At the SCAN level, BaSrBiSbO$_{6}$ [F$\bar{4}$3m, #216] shows a calculated minimum direct band gap of 3.339 eV.
According to r2SCAN, LaGeSi [I$\bar{4}$m2, #119] has an ε$_{1}$ at 633 nm of -8.8 and an imaginary permittivity ε″ at 633 nm of 16.
At the r2SCAN level, La$_{2}$PdGa$_{7}$ [P$\bar{4}$m2, #115] shows a ρ of 7.26 g cm⁻³.
According to r2SCAN on a learned potential's paths, interstitial Cu diffusion in CaYCuTe$_{2}$S [Cmcm, #63] (ion charge: 1, path: the easiest) has a migration barrier of 0.18 eV.
According to r2SCAN, Cu$_{5}$Au$_{6}$Ga [P2/m, #10] has an occupation n_4p per Ga atom of 2.7 and a DOS-weighted average of E − E$_{F}$ over occupied Ga 4p states of -4.44 eV.
At the r2SCAN level, AgCuIn$_{2}$ [P$\bar{6}$m2, #187] shows a lattice constant a of 3.186 Å, a length of lattice vector c of 8.738 Å, a ρ of 8.671 g cm⁻³, an average nearest-neighbour interatomic distance of 2.798 Å and an average distance d$_{avg}$ from Cu to the 6 nearest atoms of 2.738 Å.
According to r2SCAN + spin-orbit coupling, holes in the valence band of KLi$_{6}$TaO$_{6}$ [R$\bar{3}$m, #166] has a thermopower at 600 K for a doping level of 1e+18 cm⁻³ of 712 uV/K, a thermopower at 600 K for a doping level of 1e+19 cm⁻³ of 514 uV/K, a thermopower at 600 K for a doping level of 1e+20 cm⁻³ of 321 uV/K and a thermopower at 600 K for a doping level of 1e+21 cm⁻³ of 166 uV/K.
According to HSE06, Na$_{3}$Li$_{2}$AtO$_{6}$ [C2/m, #12] has a calculated E$_{g}$ (direct) of 3.07 eV, a calculated E$_{g}$ (with SOC) of 2.92 eV and a calculated E$_{g}$^dir (with SOC) of 3.11 eV.